DFT results

With r2SCAN, we obtain for Sn2Sb2Te3S2 (Cm) (-3% biaxial strain in the (100) plane) a lattice parameter a of 13.70 angstrom, a b-axis length of 5.833 angstrom, a lattice parameter c of 9.357 angstrom, a ρ of 5.680 g/cc, a mean nearest-neighbour (NN) spacing of 2.753 angstrom and a shortest Sn nearest-neighbour distance of 2.568 angstrom.
Calculations on cubic BaF2 (Fm-3m) with SCAN yield a lattice parameter a of 6.179 angstrom. As measured, it has a = 6.19 Å.
With PBEsol, we obtain for Cd2Zn3S2Se3 (Cm) a lattice parameter a of 6.970 angstrom, a b-axis length of 4.032 angstrom, a lattice parameter c of 16.75 angstrom, a ρ of 5.143 g/cc, a mean nearest-neighbour (NN) spacing of 2.428 angstrom and a mean separation ⟨d⟩ between sulfur and its 4 closest neighbors of 2.448 angstrom.
With PBEsol, we obtain for Mg2LaSmCu4 (P-6m2) (-1% uniaxial strain parallel to [0001]) a lattice parameter a of 4.587 angstrom, a lattice parameter c of 8.553 angstrom, a ρ of 6.309 g/cc, a mean nearest-neighbour (NN) spacing of 2.774 angstrom, a shortest Sm nearest-neighbour distance of 2.834 angstrom and a longest Sm–X distance (X = first-shell neighbor) of 3.356 angstrom.
With r2SCAN, we obtain for Ba2TlPCl2 (P-6m2) (-0.75% uniaxial strain parallel to [1-100]) a lattice parameter a of 4.477 angstrom, a lattice parameter c of 11.95 angstrom, a ρ of 4.625 g/cc, a mean nearest-neighbour (NN) spacing of 3.205 angstrom, a shortest P nearest-neighbour distance of 3.155 angstrom and a longest P–X distance (X = first-shell neighbor) of 3.159 angstrom.
With HSE06, we obtain for PbGe3Te4 (R3m) (at p = 3 GPa) a lattice parameter a of 8.453 angstrom, a lattice parameter c of 10.86 angstrom, a ρ of 6.936 g/cc, a mean nearest-neighbour (NN) spacing of 2.838 angstrom, a shortest Pb nearest-neighbour distance of 2.988 angstrom and a longest Pb–X distance (X = first-shell neighbor) of 3.099 angstrom.
With r2SCAN, we obtain for Zr2VFe3 (R-3m) (remark: doubtful) a lattice parameter a of 5.096 angstrom, a lattice parameter c of 12.30 angstrom, a ρ of 7.221 g/cc, a mean nearest-neighbour (NN) spacing of 2.668 angstrom, a shortest Fe nearest-neighbour distance of 2.523 angstrom and a longest Fe–X distance (X = first-shell neighbor) of 2.974 angstrom.
With PBEsol, we obtain for GdSc4 (I4/mmm) a lattice parameter a of 3.277 angstrom, a lattice parameter c of 23.07 angstrom, a ρ of 4.519 g/cc and a mean nearest-neighbour (NN) spacing of 3.233 angstrom.